{"formula": "Th₃Pd₂Ge₄", "sg": "No. 12", "xc": "derived from the RPA on the volume (on r2SCAN's orbitals)", "volumetric thorium density ρ_Th (RPA) [g/cc]": 5.97}